formula, symmetry, functional, remark, result
SrAu₁₀Zn₂, "Fmmm, No. 69", "r2SCAN, harmonic", -, high-to-low edge ratio of the lowest-lying vibrational band gap at the r2SCAN level (1 if no gap opens) 1; vibrational zero-point energy at the r²SCAN level 16.4 meV per atom; vibrational entropy S_vib at 298 K (r2SCAN) 654 J/(mol K)
Mg2Ag4In3, R-3m, r2SCAN, -, hull distance 8 meV per atom; cohesion energy 2.59 eV/atom; density of states at the Fermi energy 0.22 per eV per atom; bare Sommerfeld coefficient 4.68 mJ/(mol K²); calculated density 7.51 g/cm^3
corundum-type V₂O₃, "R3̄c, No. 167", PBEsol+DMFT, -, Sommerfeld coefficient γ 78.00 mJ/(mol K²)
Rb₂ZnU₂S₆, "C2/m, No. 12", r2SCAN+rVV10, -, hull distance 99 meV per atom; cohesion energy 4.58 eV/atom; density of states at the Fermi energy 0.17 per eV per atom; bare Sommerfeld coefficient 4.3 mJ/(mol K²); calculated density 4.76 g/cm^3; formation enthalpy with spin-orbit coupling -1.515 eV/atom
Ba3V2O3S4, P63, PBEsol+DMFT, -, Sommerfeld coefficient γ 80.32 mJ/(mol K²)
Pt3CuAg2, P-3m1, r2SCAN, -, hull distance 4 meV per atom; cohesion energy 4.56 eV/atom; density of states at the Fermi energy 0.39 per eV per atom; bare Sommerfeld coefficient 5.46 mJ/(mol K²); calculated density 15.72 g/cm^3; formation enthalpy with spin-orbit coupling -0.099 eV/atom
ThSiBr, "P3̄m1, No. 164", r2SCAN+rVV10, -, hull distance 0.0 meV per atom; cohesion energy 5.49 eV/atom; density of states at the Fermi energy 0.26 per eV per atom; bare Sommerfeld coefficient 1.83 mJ/(mol K²); calculated density 7.07 g/cm^3; formation enthalpy with spin-orbit coupling -1.263 eV/atom
Ca3Sb2F, Pnma, r2SCAN+rVV10, -, hull distance 41 meV per atom; cohesion energy 4.11 eV/atom; density of states at the Fermi energy 0.15 per eV per atom; bare Sommerfeld coefficient 2.16 mJ/(mol K²); calculated density 3.99 g/cm^3; formation enthalpy with spin-orbit coupling -1.926 eV/atom
melt-quenched amorphous (GeO₂)₀.₅₅(SiO₂)₀.₄₅, -, r2SCAN+rVV10, a learned potential made the glass; the cells have voids, phonon entropy S_ph (T = 300 K) 2.06 k_B per atom; zero point energy E_ZP 90.7 meV per atom
MnSi₄P₄, "P1, No. 1", r2SCAN, -, hull distance 33 meV per atom; cohesion energy 4.16 eV/atom; density of states at the Fermi energy 0.18 per eV per atom; bare Sommerfeld coefficient 3.87 mJ/(mol K²); calculated density 3.28 g/cm^3
Na₃BN₂, "P2₁/c, No. 14", r2SCAN, -, S_vib at 50 K 6.6 J/(mol K); S_vib at 100 K 33.0 J/(mol K); S_vib at 200 K 88.8 J/(mol K); S_vib at 298 K 132.0 J/(mol K); S_vib at 600 K 220.2 J/(mol K); S_vib at 1000 K 291.6 J/(mol K)
inverse perovskite Sc₃InN, -, PBEsol, -, average linear CTE at 300 K 8.395 10⁻⁶/K; thermodynamic Grüneisen parameter γ_th at 300 K 1.363; C_p(300 K) 111.50 J/(mol K); entropy at 298.15 K 127.35 J/(mol K)
Pt₄Ni₅, "I4/mmm, No. 139", PBEsol+DMFT, -, Sommerfeld coefficient γ 78.165 mJ/(mol K²)
ordered Tl₃Te₁.₅S₀.₅, "C2/m, No. 12", r2SCAN+rVV10, -, hull distance 41 meV per atom; cohesion energy 2.77 eV/atom; density of states at the Fermi energy 0.03 per eV per atom; bare Sommerfeld coefficient 0.35 mJ/(mol K²); calculated density 8.43 g/cm^3; formation enthalpy with spin-orbit coupling -0.242 eV/atom
CoGaSe3, Cmc21, "PET-MAD, harmonic, on a structure that the potential relaxed and DFT didn't", -, upper edge divided by lower edge of the lowest-frequency gap in the phonon spectrum computed with a machine-learning force field (1 without a gap) 1; zero-point vibrational energy (ZPVE) from a machine-learning interatomic potential 33.4 meV per atom; MLIP vibrational entropy S_vib at 298 K 161.5 J/(mol K)
Pd₅Sb₂ with 4 of 12 Sb atoms replaced by Ga, -, r2SCAN, -, relative formation volume -12.00 %; formation enthalpy -0.4898 eV/atom; ΔE vs. competing phases 0.0223 eV/atom